Computed values

MnRu$_7$Si$_4$ in Cm, monoclinic, close pair
functional: r2SCAN
remark: doubtful: it includes the strain energy of another functional's geometry
pairwise interaction energy ΔE$_{int}$ (positive = repulsive): -0.031 eV

Al$_7$GeC$_4$O$_4$ in Cm, monoclinic, close pair
functional: LDA
remark: doubtful: it includes the strain energy of another functional's geometry
pairwise interaction energy ΔE$_{int}$ (positive = repulsive): -0.672 eV

Li18Th9As16Se2 in C2/m, close pair
functional: r2SCAN
remark: doubtful
pairwise interaction energy ΔE$_{int}$ (positive = repulsive): 0.112 eV

Al$_5$SiAs$_2$Sb$_4$ in P1, triclinic, close pair
functional: OFR2
remark: doubtful: it includes the strain energy of another functional's geometry
pairwise interaction energy ΔE$_{int}$ (positive = repulsive): 0.036 eV

Ti$_7$RhAl$_4$C$_4$ in Aem2, orthorhombic, far pair
functional: HSE06
remark: doubtful: it includes the strain energy of another functional's geometry
pairwise interaction energy ΔE$_{int}$ (positive = repulsive): 0.143 eV

Ge$_6$Si$_9$Sb in P1, triclinic, middle pair
functional: HSE06
remark: doubtful: it includes the strain energy of another functional's geometry
pairwise interaction energy ΔE$_{int}$ (positive = repulsive): 0.315 eV

Mo6S7Br in P1, close pair
functional: MACE-MPA-0 (machine-learned potential)
pairwise interaction energy ΔE$_{int}$ (positive = repulsive): 0.264 eV

WSi$_5$C$_5$N in P1, triclinic, far pair
functional: r2SCAN
remark: doubtful: the cell, or its vacuum, may be too small for this result
pairwise interaction energy ΔE$_{int}$ (positive = repulsive): -0.091 eV

Ti$_2$Ir$_{13}$Rh in Amm2, orthorhombic, far pair
functional: PET-MAD-S 1.6 (machine-learned potential)
pairwise interaction energy ΔE$_{int}$ (positive = repulsive): 0.027 eV

BaRh$_4$SO$_7$ in Cm, monoclinic, close pair
functional: OFR2
remark: doubtful: it includes the strain energy of another functional's geometry
pairwise interaction energy ΔE$_{int}$ (positive = repulsive): 0.044 eV

Ta$_3$W$_3$S$_6$SbTe$_5$ in Cm, monoclinic, middle pair
functional: rVV10
remark: doubtful: the cells may differ in a second way, such as a distortion that only some of them made, so their differences needn't come from the stated change
pairwise interaction energy ΔE$_{int}$ (positive = repulsive): -0.624 eV